4H-silicon carbide, Ge_Si-Ga_Si complex by r2SCAN meta-GGA => binding energy (positive if they attract) (Ga_Si(0) + Ge_Si(0) → Ga_Si–Ge_Si(0)) -0.03 eV, binding energy (positive if they attract) (Ga_Si(-1) + Ge_Si(0) → Ga_Si–Ge_Si(-1)) -0.05 eV
InGaZnO4 (IGZO) (No. 10), V_Ga-Li_Zn complex, long-range-ordered alloy by HSE06 hybrid DFT (remark: Li_Zn–v_Ga(-4) can rearrange into a lower defect; Li_Zn–v_Ga(-4) may not be converged; Li_Zn–v_Ga can rearrange into a lower defect; v_Ga can rearrange into a lower defect) => binding energy (positive if they attract) (Fermi level at the conduction band's bottom) -1.16 eV
monoclinic zirconium oxide (No. 14), Ge_Zr-Al_Zr complex by PBE0 (remark: the host may rearrange around Al_Zr–Ge_Zr(+1)) => binding energy (positive if they attract) (Al_Zr(0) + Ge_Zr(+1) → Al_Zr–Ge_Zr(+1)) 0.55 eV
alpha-aluminium oxide (No. 167), Zn_Al-Ga_Al complex by HSE06 hybrid DFT (remark: some electrons of Ga_Al–Zn_Al(-3) may be the host's own; some electrons of Ga_Al(-2) may be the host's own) => binding energy (positive if they attract) (Ga_Al(-2) + Zn_Al(-1) → Ga_Al–Zn_Al(-3)) -0.72 eV